Calculated properties

With r2SCAN, we obtain for NbCrN in contact with β-Ga2O3(100) a γ_int of -1.16 J/m2.
Calculations on ZrCu5 in contact with silicon(110) with r2SCAN yield a γ_int of 0.46 J/m2.